an IrNi/a-Al<sub>2</sub>O<sub>3</sub> stack was studied in r2SCAN with HSE06 band edges (remark: a learned potential made the glass; doubtful), where its Schottky barrier height for holes equals 3.81 eV.

Within r2SCAN with HSE06 band edges, Ti3La on amorphous HfO2 (remark: a learned potential made the glass; doubtful) is found to have a Schottky barrier height for holes of 4.53 eV.

Within r2SCAN with hybrid band edges, a-Ti<sub>0.9</sub>Al<sub>0.1</sub>O<sub>1.95</sub>/Si (remark: a learned potential made the glass; this method failed its lab check) is found to have a valence band offset (Si relative to Ti<sub>0.9</sub>Al<sub>0.1</sub>O<sub>1.95</sub>) of 3.436 eV.

Within r2SCAN with HSE06 band edges, a crystalline Nb/a-HfO<sub>2</sub> stack, with 2 O/nm² at the interface (remark: a learned potential made the glass; doubtful) is found to have a Schottky barrier height for holes of 4.224 eV.

Within r2SCAN with HSE06 band edges, a Pb<sub>3</sub>Tc/a-Al<sub>2</sub>O<sub>3</sub> stack (remark: a learned potential made the glass; doubtful) is found to have a Schottky barrier height for holes of 4.26 eV.

Within r2SCAN with HSE06 band edges, a crystalline Ti<sub>3</sub>NbN<sub>4</sub>/a-Al<sub>2</sub>O<sub>3</sub> stack (remark: a learned potential made the glass; doubtful) is found to have a Schottky barrier height for holes of 4.659 eV.

orthorhombic Nb<sub>2</sub>B<sub>3</sub>(010) on a cubic PbSe(110) substrate was studied in r2SCAN+rVV10 with HSE06 band edges (remark: this method failed a lab check: a barrier's change between two metals on one substrate), where its Schottky barrier height for holes equals 0.518 eV.

a-InPO<sub>4</sub>/GaN was studied in r2SCAN with hybrid band edges (remark: a learned potential made the glass), where its valence band offset (GaN relative to InPO<sub>4</sub>) equals 1.969 eV.

a-La<sub>0.7</sub>Ga<sub>0.3</sub>O<sub>1.5</sub>/GaN was studied in r2SCAN with hybrid band edges (remark: a learned potential made the glass), where its valence band offset (GaN relative to La<sub>0.7</sub>Ga<sub>0.3</sub>O<sub>1.5</sub>) equals 0.615 eV.

Within r2SCAN with HSE06 band edges, crystalline W3HfN4 on amorphous ZrO2 with 4.5 O/nm² between them (remark: a learned potential made the glass; doubtful) is found to have a Schottky barrier height for holes of 3.492 eV.

an AuRe/a-ZrO<sub>2</sub> stack was studied in r2SCAN with HSE06 band edges (remark: a learned potential made the glass; doubtful), where its Schottky barrier height for holes equals 3.42 eV.

Within r2SCAN with HSE06 band edges, crystalline Ti3Ru on amorphous HfO2 with 4.5 O/nm² between them (remark: a learned potential made the glass; doubtful) is found to have a Schottky barrier height for holes of 4.208 eV.